{"formula": "RbGeCl3", "sg": "R3c", "xc": "rev-vdW-DF2", "cell volume V (hexagonal axes, 30 atoms) [Å³]": 885.6, "volume per atom [Å³]": 29.52}
{"formula": "magnesium cadmium calcium sulfide Mg2CdCaS4", "sg": "Cm", "xc": "PBEsol", "cell volume V [Å³]": 398.7, "number of atoms in the cell": 16}
{"formula": "CuZnCdInS4", "sg": "I-4", "xc": "PET-OMat-S (machine-learned potential)", "cell volume V (Z = 2) [Å³]": 357.2, "volume per atom [Å³]": 22.32}
{"formula": "beryllium boride Be4B", "sg": "P-3m1", "xc": "r2SCAN", "cell volume V [Å³]": 38.15, "number of formula units Z": 1}